Simulation summary

We ran r2SCAN+DMFT at 600 K with a fixed double counting on Mn3CoGe4 [R3] (double counting: fixed, bands: r2scan, kelvin: 600) and found that its magnetic-ion share of the DMFT DOS at the gap edge where that share is smaller (0 if gapless or if a wide band sets the gap) is 0.00 %. We ran r2SCAN+rVV10 on C10H14N2O4S [P-1, #2] and found that its 45 component of the elastic stiffness tensor in Voigt notation is -1.9 GPa, its 46 component of the elastic stiffness tensor in Voigt notation is -0.8 GPa and its 56 component of the elastic stiffness tensor in Voigt notation is -1.0 GPa. We ran r2SCAN + SOC on SrSbS2I [P21/m] and found that its spin splitting ΔEVB is 0.00 meV, its coefficient α of the SOC-induced valence-band spin splitting is 0.00 eV Å, its SOC-induced conduction-band spin splitting is 0.00 meV and its CB spin-splitting coefficient α is 0.00 eV Å. When a two-dimensional (2D) nanosheet of Bi2SSeI2 [Pm, #6] (N = 2 layers) is calculated with rVV10 (remark: doubtful), the E_vac − E_VBM is 6.1 eV. We ran r2SCAN+U on MnGa2AsO8 [Cmmm, #65] and found that its ε2^inter(3 eV) is 2.8 and its ε2^inter(5 eV) is 4.2. We ran r²SCAN on the barium bismuth aluminum oxide BaBiAlO4 [P2_1/m, #11] and found that its shortest Al–O bond length is 1.74 Å, its shortest Bi–O bond length is 2.11 Å and its shortest Ba–O bond length is 2.59 Å. We ran r2SCAN + SOC on negative charge carriers (e⁻) in Mg4P6ON12 [I-43m, #217] and found that its largest ratio of power factor to scattering time at 300 K is 3.0 ×10¹⁰ W/(m K² s), its largest ratio of power factor to scattering time at 600 K is 7.6 ×10¹⁰ W/(m K² s) and its largest ratio of power factor to scattering time at 900 K is 12 ×10¹⁰ W/(m K² s). We ran r²SCAN on MoCrB2 [Amm2] and found that its E_form is -0.4 eV atom⁻¹. When TiSe2 (titanium(IV) selenide) [P6_3mc, #186] is calculated with r2SCAN+rVV10, the fraction of daylight transmitted by a 10-nm-thick film is 56 %, the hyperbolic spectral bandwidth Δ(ħω) is 0.00 eV and the average interband contribution to Im(ε) in the 800–2500 nm range is 14. When the (101) surface of Ba3RuO7 [P4/mbm] (ending in BaO over O) is calculated with r²SCAN, the isotropic surface stress f (tensile positive) is 0.6 N/m. We ran r2SCAN+SOC on P_S (next to 1 Bi and 2 Sc) in ScBi2S4Cl [C2/m, #12] (1 out of 12) and found that its calculated widest band gap in the vicinity of the Fermi level is 1.353 eV and its calculated E_LUMO − E_HOMO is 0.000 eV. We ran HSE06 on the S_O-La_Hf associate in baddeleyite-type hafnium dioxide (remark: the host may rearrange around La_Hf–S_O(+3); a level of La_Hf–S_O may be missing) and found that its metastable charge-state transition level (3+/4+) referenced to the VBM is 0.49 eV, its metastable charge-state transition level (3+/4+) under the CBM is 5.20 eV, its metastable charge-state transition level (2+/3+) referenced to the VBM is 2.20 eV and its metastable charge-state transition level (2+/3+) under the CBM is 3.48 eV.